Computed values

1. monoclinic Rb5Pb6O9 (space group C2/m): r2SCAN meta-GGA magnetic moment 0.00 μB/formula unit
2. trigonal KTi7C26S14 (space group P3): r2SCAN+rVV10 total spin moment per formula unit 0.00 μB
3. spinel ZnCr2S4 (space group Fd-3m): DFT (PBEsol) (remark: in its own antiferromagnetic order) total spin moment 0.00 μB/formula unit
4. orthorhombic Sr2ZnSiS5 (space group Pbca): r2SCAN+rVV10 magnetic moment 0.00 μB per formula unit
5. triclinic PmMg14SnBi9 (space group P-1): r2SCAN meta-GGA (remark: 4f moments left out) magnetic moment per formula unit 0.00 μB
6. Nb2Mn3Si (space group R-3m): DFT-LDA (remark: another spin order may be lower) net magnetic moment 2.60 μB per formula unit
7. orthorhombic KNp2Se6 (space group Immm): DFT-LDA (remark: another spin order may be lower) magnetic moment 6.25 μB per formula unit
8. rock-salt CrN (space group Fm-3m): HSE06 hybrid DFT (remark: not the ground state) magnetic moment 2.97 μB per formula unit
9. rhombohedral Pb31SbSe32 (space group R3m): r2SCAN+rVV10 magnetic moment 0.00 μB/formula unit
10. trigonal CrCuSeTe (space group P3m1): PW91 total spin moment per formula unit 3.03 μB
11. tetragonal RaCrSi2O6 (space group P4/mmm): r2SCAN+U net moment per formula unit 0.00 μB
12. hexagonal Ru2Cu (space group P-6m2): DFT-LDA total spin moment 0.00 μB/formula unit
13. tetragonal Sr3Sc3Sb4 (space group P4/m): r2SCAN meta-GGA magnetic moment 0.1 μB/formula unit
14. orthorhombic NaNb2O4Br3 (space group Cmm2): rev-vdW-DF2 magnetic moment 0.00 μB/formula unit
15. chalcocyanite (copper sulfate): DFT (PBEsol) (remark: other calculations of this phase find no net moment) total magnetic moment 0.99 μB per formula unit
16. tetragonal HgCdGa (space group I4mm): r2SCAN+rVV10 total magnetic moment 0.00 μB per formula unit
17. calcite-type indium borate (space group R-3c): HSE06 hybrid DFT total moment μ_tot 0.00 μB per formula unit
18. orthorhombic Sc4AsSe3 (space group Pmmm): r2SCAN+rVV10 total magnetic moment 0.00 μB/formula unit
19. monoclinic KBi5Nb4O18 (space group Cm): r2SCAN meta-GGA net moment per formula unit 0.00 μB
20. CrAl8 (space group I4/mmm): optB86b-vdW magnetic moment 2.30 μB/formula unit
21. tetragonal K3CuO2 (space group P42/mnm): r2SCAN meta-GGA magnetic moment per formula unit 0.00 μB
22. Fe5Pt4Ni4 (space group I4/m): BEEF-vdW (remark: another spin order may be lower) magnetic moment 17.97 μB/formula unit
23. orthorhombic potassium ferrite (space group Pbca): optB86b-vdW (remark: in its own antiferromagnetic order) total magnetic moment 0.00 μB/formula unit
24. tetragonal Mn3Co4Ga (space group I4/mmm): r2SCAN meta-GGA magnetic moment 12.39 μB per formula unit